According to r2SCAN+rVV10 shifted to the HSE06 gap, PaLiCsS<sub>3</sub> (space group Cmcm) has a refractive index at long wavelengths of 2.10, an electronic permittivity of 4.40, a refractive index at 589 nm of 2.19, a birefringence at long wavelengths of 0.153, a birefringence at 589 nm of 0.189 and an onset of direct absorption at 1 per μm of 2.33 eV.
At the r2SCAN+rVV10 shifted to the HSE06 gap level, Yb(IO<sub>3</sub>)<sub>3</sub>·2H<sub>2</sub>O (space group P-1) shows a refractive index at long wavelengths of 1.81, an electronic permittivity of 3.28, a refractive index at 589 nm of 1.83, a birefringence at long wavelengths of 0.041, a birefringence at 589 nm of 0.044 and a Abbe number of 54.
According to r2SCAN shifted to the HSE06 gap, LiCuCdF6 (space group P-31c) has a refractive index at long wavelengths of 1.65, an electronic permittivity of 2.73, a refractive index at 589 nm of 1.70, a birefringence at long wavelengths of 0.009, a birefringence at 589 nm of 0.009 and a Abbe number of 17.
At the r2SCAN+rVV10 shifted to the HSE06 gap level, CdHoRbBr<sub>6</sub> (space group P-31c) shows a refractive index at long wavelengths of 1.79, an electronic permittivity of 3.19, a refractive index at 589 nm of 1.82, a birefringence at long wavelengths of 0.018, a birefringence at 589 nm of 0.023 and a Abbe number of 28.
At the r2SCAN+rVV10 shifted to the HSE06 gap level, C10H10N4PtS4 (space group P-1) shows a refractive index at long wavelengths of 2.36, an electronic permittivity of 5.57, a refractive index at 589 nm of 1.97, a birefringence at long wavelengths of 0.534, a birefringence at 589 nm of 1.683 and an onset of direct absorption at 1 per μm of 0.91 eV.
According to r2SCAN+U shifted to the HSE06 gap, V<sub>3</sub>O<sub>4</sub>F<sub>2</sub> (space group P2<sub>1</sub>) has a refractive index at long wavelengths of 2.60, an electronic permittivity of 6.78, a refractive index at 589 nm of 2.89, a birefringence at long wavelengths of 0.254, a birefringence at 589 nm of 0.684 and an onset of direct absorption at 1 per μm of 1.44 eV.
At the r2SCAN+U shifted to the HSE06 gap level, NiCo<sub>2</sub>Mn<sub>3</sub>P<sub>6</sub>O<sub>24</sub> (space group P1) shows a refractive index at long wavelengths of 2.04, an electronic permittivity of 4.14, a refractive index at 589 nm of 2.25, a birefringence at long wavelengths of 0.044, a birefringence at 589 nm of 0.112 and an onset of direct absorption at 1 per μm of 2.20 eV.
According to r2SCAN shifted to the HSE06 gap, Nb<sub>2</sub>YO<sub>5</sub>N (space group P1) has a refractive index at long wavelengths of 2.32, an electronic permittivity of 5.39, a refractive index at 589 nm of 2.41, a birefringence at long wavelengths of 0.140, a birefringence at 589 nm of 0.161 and a Abbe number of 20.
At the r2SCAN shifted to the HSE06 gap + SOC level, TaMgBiO<sub>5</sub> (space group Pbca) shows a refractive index at long wavelengths of 2.17, an electronic permittivity of 4.70, a refractive index at 589 nm of 2.24, a birefringence at long wavelengths of 0.036, a birefringence at 589 nm of 0.049 and a Abbe number of 23.
At the r2SCAN+rVV10 shifted to the HSE06 gap level, Fr4AgBr3 (space group Cmmm) shows a refractive index at long wavelengths of 1.85, an electronic permittivity of 3.42, a refractive index at 589 nm of 2.03, a birefringence at long wavelengths of 0.016, a birefringence at 589 nm of 0.091 and an onset of direct absorption at 1 per μm of 2.64 eV.
At the r2SCAN+rVV10 shifted to the HSE06 gap level, PaKAs<sub>2</sub> (space group R-3m) shows a refractive index at long wavelengths of 3.06, an electronic permittivity of 9.36, a refractive index at 589 nm of 4.66, a birefringence at long wavelengths of 0.716, a birefringence at 589 nm of 2.102 and an onset of direct absorption at 1 per μm of 2.02 eV.
According to r2SCAN+rVV10 shifted to the HSE06 gap, Ag2Ga2Te3S (space group C2) has a refractive index at long wavelengths of 2.91, an electronic permittivity of 8.45, a refractive index at 589 nm of 3.40, a birefringence at long wavelengths of 0.050, a birefringence at 589 nm of 0.067 and an onset of direct absorption at 1 per μm of 1.62 eV.
According to r2SCAN+rVV10 shifted to the HSE06 gap, ThAu<sub>2</sub>K<sub>2</sub>Te<sub>4</sub> (space group C2/m) has a refractive index at long wavelengths of 2.90, an electronic permittivity of 8.39, a refractive index at 589 nm of 3.56, a birefringence at long wavelengths of 0.299, a birefringence at 589 nm of 0.751 and an onset of direct absorption at 1 per μm of 1.47 eV.
According to r2SCAN+rVV10 shifted to the HSE06 gap, Cd<sub>3</sub>MgCl<sub>8</sub> (space group R-3m) has a refractive index at long wavelengths of 1.81, an electronic permittivity of 3.28, a refractive index at 589 nm of 1.84, a birefringence at long wavelengths of 0.040, a birefringence at 589 nm of 0.043 and a Abbe number of 40.
According to r2SCAN+rVV10 shifted to the HSE06 gap, NaPtI4 (space group C2/m) has a refractive index at long wavelengths of 3.03, an electronic permittivity of 9.16, a refractive index at 589 nm of 3.35, a birefringence at long wavelengths of 0.618, a birefringence at 589 nm of 0.860 and an onset of direct absorption at 1 per μm of 0.95 eV.
At the r2SCAN+rVV10 shifted to the HSE06 gap level, ReF<sub>7</sub> (space group P-1) shows a refractive index at long wavelengths of 1.76, an electronic permittivity of 3.11, a refractive index at 589 nm of 1.80, a birefringence at long wavelengths of 0.043, a birefringence at 589 nm of 0.048 and a Abbe number of 28.
At the r2SCAN+rVV10 shifted to the HSE06 gap level, YRbTe<sub>4</sub> (space group P4/nbm) shows a refractive index at long wavelengths of 2.99, an electronic permittivity of 8.96, a refractive index at 589 nm of 4.10, a birefringence at long wavelengths of 0.879, a birefringence at 589 nm of 2.046 and an onset of direct absorption at 1 per μm of 1.94 eV.
At the r2SCAN+U shifted to the HSE06 gap level, MoWScO<sub>6</sub> (space group P-31c) shows a refractive index at long wavelengths of 2.46, an electronic permittivity of 6.07, a refractive index at 589 nm of 2.83, a birefringence at long wavelengths of 0.091, a birefringence at 589 nm of 0.027 and an onset of direct absorption at 1 per μm of 2.23 eV.
At the r2SCAN+rVV10 shifted to the HSE06 gap level, MgLa<sub>4</sub>Te<sub>7</sub> (space group Cm) shows a refractive index at long wavelengths of 2.94, an electronic permittivity of 8.66, a refractive index at 589 nm of 3.43, a birefringence at long wavelengths of 0.073, a birefringence at 589 nm of 0.190 and an onset of direct absorption at 1 per μm of 1.74 eV.
At the r2SCAN shifted to the HSE06 gap level, RhY<sub>2</sub>SrO<sub>6</sub> (space group P2<sub>1</sub>/c) shows a refractive index at long wavelengths of 2.19, an electronic permittivity of 4.80, a refractive index at 589 nm of 2.11, a birefringence at long wavelengths of 0.185, a birefringence at 589 nm of 0.520 and an onset of direct absorption at 1 per μm of 1.89 eV.
At the r2SCAN shifted to the HSE06 gap level, RbCa(CO3)F (space group P-62m) shows a refractive index at long wavelengths of 1.54, an electronic permittivity of 2.36, a refractive index at 589 nm of 1.55, a birefringence at long wavelengths of 0.101, a birefringence at 589 nm of 0.107 and a Abbe number of 72.
At the r2SCAN shifted to the HSE06 gap level, MnTiVSe4 (space group Cm) shows a refractive index at long wavelengths of 3.77, an electronic permittivity of 14.2, a refractive index at 589 nm of 3.25, a birefringence at long wavelengths of 0.463, a birefringence at 589 nm of 0.527 and an onset of direct absorption at 1 per μm of 1.04 eV.
At the r2SCAN shifted to the HSE06 gap level, SrB2C2 (space group I4/mcm) shows a refractive index at long wavelengths of 3.12, an electronic permittivity of 9.74, a refractive index at 589 nm of 2.78, a birefringence at long wavelengths of 0.852, a birefringence at 589 nm of 1.227 and an onset of direct absorption at 1 per μm of 1.83 eV.
At the r2SCAN+U shifted to the HSE06 gap level, CrCaP<sub>4</sub>O<sub>12</sub> (space group C2/c) shows a refractive index at long wavelengths of 1.57, an electronic permittivity of 2.46, a refractive index at 589 nm of 1.58, a birefringence at long wavelengths of 0.027, a birefringence at 589 nm of 0.029 and a Abbe number of 74.